formula & symmetry & functional & remark & ratio of bulk to shear moduli (K/G) & P-wave velocity VP [km/s] & shear wave velocity [km/s] & Debye velocity [km/s] & θ_Debye [K] & minimum phonon thermal conductivity [W m-1 K-1] \\
\hline
tetragonal Nb₅O₈Sr & P4/m & r²SCAN & metallic, and in good metals electrons carry most of the heat & 2.25 & 6.85 & 3.62 & 4.04 & 517 & 1.4 \\
antifluorite K₂Se & - & r2SCAN+rVV10 & - & 2.15 & 3.58 & 1.91 & 2.14 & 191 & 0.37 \\
triclinic F₅OV₂ & P1 & r2SCAN+U & - & 0.66 & 4.90 & 3.47 & 3.76 & 481 & 1.2 \\
β-OPPrZn & - & r²SCAN & - & 1.85 & 5.52 & 3.10 & 3.45 & 390 & 0.94 \\
Th(AsO4)Cl & C2/m & r²SCAN & - & 3.30 & 4.84 & 2.25 & 2.53 & 292 & 0.78 \\
tetragonal AsBa₂Ge₃Pd₄ & P4̄m2 & r²SCAN & metallic, and in good metals electrons carry most of the heat & 2.81 & 3.87 & 1.90 & 2.13 & 229 & 0.56 \\
orthorhombic Ca₂InRh₂ & Immm & r²SCAN & metallic, and in good metals electrons carry most of the heat & 2.40 & 4.48 & 2.32 & 2.59 & 276 & 0.65 \\
tetragonal BaLaPt₂ & P4/mmm & r²SCAN & metallic, and in good metals electrons carry most of the heat & 3.11 & 2.97 & 1.41 & 1.59 & 159 & 0.36 \\
tetragonal Fe₂Rh & I4/mmm & r²SCAN & metallic, and in good metals electrons carry most of the heat & 2.19 & 5.92 & 3.15 & 3.52 & 448 & 1.2 \\
rhombohedral FePd₃ & R3̄m & r²SCAN & metallic, and in good metals electrons carry most of the heat & 2.91 & 4.90 & 2.38 & 2.67 & 327 & 0.91 \\
C16H40CuN14 & I4/m & r2SCAN+rVV10 & - & 4.74 & 3.36 & 1.36 & 1.54 & 224 & 0.80 \\
hexagonal S₄Ta₃ & P6₃/m & r²SCAN & metallic, and in good metals electrons carry most of the heat & 1.79 & 4.64 & 2.63 & 2.92 & 325 & 0.77 \\
triclinic MgO₁₂V₅ & P1 & r2SCAN+U & - & 1.93 & 6.01 & 3.33 & 3.70 & 464 & 1.2 \\
monoclinic BaNiO₈Ru₂ & C2/m & r2SCAN+U & - & 2.23 & 3.71 & 1.97 & 2.20 & 263 & 0.69 \\
tetragonal As₃MnRh₄Sr₂ & P4̄m2 & r²SCAN & metallic, and in good metals electrons carry most of the heat & 2.57 & 4.84 & 2.45 & 2.75 & 309 & 0.77 \\
triclinic I₄O₁₂Sn & P1̄ & r2SCAN+rVV10 & - & 2.12 & 3.63 & 1.96 & 2.18 & 261 & 0.68 \\